{"formula": "TlCuZn14S16", "sg": "Cm", "xc": "r2SCANh", "volume of the conventional unit cell (64 atoms) [Å³]": 1274}